DFT results

monoclinic K$_{2}$TiSb$_{2}$S$_{6}$ (#12) was studied in r2SCAN+rVV10, where its volume of the unit cell (22 atoms) equals 560.8 Å³.
rhombohedral BiSbTe$_{3}$ (#160) was studied in r2SCAN+D4, where its conventional cell volume (hexagonal axes) equals 512.8 Å³, its number of formula units Z equals 3 and its volume per atom equals 34.18 Å³.
Within rVV10, MgGe2I6 (C2/m) is found to have a volume of the unit cell (Z = 2) of 650.1 Å³.
tetragonal VW$_{12}$Pb (#139) was studied in r2SCAN, where its unit cell volume (56 atoms) equals 931.8 Å³.
Ca4SmO(BO3)3 (Cm) was studied in PBE, where its volume of the unit cell (36 atoms) equals 465.1 Å³ and its volume per atom equals 12.92 Å³.
tetragonal Al$_{2}$PN (#123) was studied in r2SCAN, where its unit-cell volume equals 49.48 Å³ and its number of formula units Z equals 1.
monoclinic Ca$_{2}$Ni$_{2}$Ga$_{3}$ (#12) was studied in GAM, where its unit-cell volume equals 264.4 Å³, its number of formula units Z equals 2 and its volume per atom equals 18.88 Å³.
orthorhombic Nb$_{3}$CuAu$_{2}$Zn$_{6}$ (#65) was studied in CHGNet 0.3.0 (machine-learned potential), where its conventional cell volume (Z = 2) equals 376.9 Å³ and its volume per atom equals 15.71 Å³.
Within LDA, rhombohedral niobium disulfide (#166) is found to have a unit cell volume (hexagonal axes) of 165.4 Å³, a number of atoms in the cell of 9 and a volume per atom of 18.37 Å³.
Sn4SSe2Te (P2/m) was studied in HISS, where its unit cell volume equals 221.2 Å³, its number of atoms in the cell equals 8 and its volume per atom equals 27.65 Å³.
MnCuZn (I4mm) was studied in PBE, where its volume of the unit cell (Z = 2) equals 79.32 Å³.
YAu2Si2 (I4/mmm) was studied in r2SCAN+SOC, where its cell volume (Z = 2) equals 182.8 Å³ and its volume per atom equals 18.28 Å³.
tetragonal divanadium hydride (#141) was studied in PBE, where its cell volume equals 231.5 Å³ and its number of atoms in the cell equals 24.
tetragonal Rb$_{3}$AgI$_{2}$ (#139) was studied in r2SCAN+rVV10, where its unit cell volume (12 atoms) equals 574.6 Å³.
Within PBEsol, monoclinic Hf$_{2}$Ni$_{3}$Cu$_{4}$ (#12) is found to have a unit cell volume (Z = 2) of 231.1 Å³ and a volume per atom of 12.84 Å³.
Mg4O(AsO4)2 (P-4m2) was studied in PBE, where its cell volume V equals 286.4 Å³, its number of atoms in the cell equals 15 and its volume per atom equals 19.09 Å³.
rhombohedral KBe$_{2}$BO$_{3}$F$_{2}$ (#155) was studied in r2SCAN, where its cell volume (hexagonal axes) equals 314.3 Å³ and its number of atoms in the cell equals 27.
Within r2SCAN+U, triclinic Fe$_{2}$(O$_{2}$)(P$_{2}$O$_{7}$) (#2) is found to have a unit cell volume (13 atoms) of 191.5 Å³.
Within PBEsol, hexagonal lutetium monoselenide (#194) is found to have a volume of the conventional unit cell (8 atoms) of 172.6 Å³ and a volume per atom of 21.58 Å³.
Within r2SCAN, orthorhombic Sr$_{2}$Si$_{5}$N$_{8}$ (#31) is found to have a conventional cell volume of 363.9 Å³, a number of atoms in the cell of 30 and a volume per atom of 12.13 Å³.
CaMnTc2O6 (Pc) was studied in r2SCAN+U, where its volume of the unit cell (20 atoms) equals 227.4 Å³.
rhombohedral NaBiTe$_{2}$ (#166) was studied in HSE06+D3, where its cell volume (hexagonal axes, 12 atoms) equals 361.9 Å³.
Cs4Mg2Pb2AsP3 (Fmm2) was studied in r2SCAN, where its cell volume equals 1604 Å³ and its number of formula units Z equals 4.
Within PBEsol, CoBiO (R-3m) is found to have a conventional cell volume (hexagonal axes, 18 atoms) of 284.9 Å³ and a volume per atom of 15.83 Å³.